Simulation summary

Cd3Zn2Se2Te3 (R3m), +6.75% shear strain between [1-100] and [0001] by hybrid DFT (HSE06) => computed smallest direct gap 1.183 eV
PbPdF5 (C2/c) by hybrid DFT (HSE06) => computed band gap 3.04 eV
Cs2NpB2O7 (C2/c) by DFT (r2SCAN) => site moments (Np) 0.85 μB
Ni12Ge3Sb (P4/mmm) by DFT (r2SCAN) => mean Bader basin volume (Ni) 10.8 Å³, mean Bader basin volume (Ge) 12.5 Å³, mean Bader basin volume (Sb) 15.5 Å³
MoCr2Ge (Ama2), P = 9 GPa by rMS-RPBEl => density of states within about 0.2 eV of the Fermi level 0.647 states/eV per atom
tetragonal perovskite BaTiO3, substitutional Eu impurity at the Ba site by hybrid DFT (HSE06) (remark: By its imaginary polar vibration the perfect crystal would distort at 0 K, and these numbers are for the undistorted form) => transition level above valence band (+1/0) 2.37 eV, transition level below conduction band (+1/0) 0.98 eV
La6GeP2Se3 (C2/m) by r²SCAN+rVV10 => shear modulus 42.2 GPa, Young's modulus 106 GPa, Poisson ratio 0.26, density 5.86 g/cm³, hydrostatic bulk modulus 72.9 GPa, universal anisotropy index 1.2
C15H15N3O2S (P-1) by r²SCAN+rVV10 => volume 9.5 Å³ per atom